Calculated properties

| formula | space group | case | functional | remark | result |
|---|---|---|---|---|---|
| monoclinic Rb$_2$KGdI$_6$ | C2 | - | r2SCAN+rVV10 | - | mean Bader charge on rubidium atoms 0.82 e; mean Bader charge on potassium atoms 0.83 e; mean Bader charge on gadolinium atoms 1.90 e; mean Bader charge on iodine atoms -0.73 e |
| tetragonal Ca$_2$TeF$_2$ | I4/mmm | - | HSE06 | - | calculated VBM–CBM gap 2.26 eV |
| Bi$_2$O$_2$Se(103) covered by rhombohedral BaTiO$_3$(11$\bar{2}$0) | - | - | r2SCAN+rVV10 | - | interface separation energy 1.18 J/m^2; shortest nearest-neighbour distance across the interface 1.85 Å; interfacial dipole -0.143 eV |
| trigonal YCuTe$_2$ | P3m1 | - | r2SCAN | - | average volume per atom 28.2 Å³ per atom |
| monoclinic Mn$_3$Al$_4$Cr$_2$O$_{12}$ | C2/m | - | r2SCAN+U shifted to the HSE06 gap | - | direct absorption onset at α = 1 μm⁻¹ 4.64 eV; calculated excess of the optical onset over the energy gap 0.19 eV; direct absorption onset at α = 10 μm⁻¹ 5.37 eV; optical absorption coefficient for vertical transitions at a wavelength of 589 nm 0.00 per μm; ideal PCE at 0.5 μm absorber thickness (direct transitions only) 0.0 % |
| HZO | Pc | La$_\text{Zr}$–Mg$_\text{Hf}$, ordered alloy | HSE06 | the host may rearrange around La_Zr–Mg_Hf(0); the host may rearrange around Mg_Hf(+1); a lower state of Mg_Hf(+1) may be missing | E$_b$ (La$_\text{Zr}^{-}$ + Mg$_\text{Hf}^{+}$ → (La$_\text{Zr}$-Mg$_\text{Hf}$)$^{0}$, energy cost of separating the pair) 1.32 eV |
| monoclinic Bi$_{14}$O$_{16}$(SeO$_4$)$_5$ | C2 | p-type carriers | HSE06 | The holes are so heavy that they may hop rather than move in bands, which the calculation assumes | Seebeck coefficient S at T = 300 K and doping concentration 1e+18 cm⁻³ 716 μV K⁻¹; Seebeck coefficient S at T = 300 K and doping concentration 1e+19 cm⁻³ 518 μV K⁻¹; Seebeck coefficient S at T = 300 K and doping concentration 1e+20 cm⁻³ 320 μV K⁻¹; Seebeck coefficient S at T = 300 K and doping concentration 1e+21 cm⁻³ 120 μV K⁻¹ |
| triclinic BaSiB$_2$Se$_6$ | P1 | - | r2SCAN | - | elastic constant C$_{24}$ 3.3 GPa; elastic constant C$_{25}$ 1.8 GPa; elastic constant C$_{26}$ 3.1 GPa; elastic constant C$_{34}$ 4.3 GPa; elastic constant C$_{35}$ -5.5 GPa; elastic constant C$_{36}$ 2.2 GPa |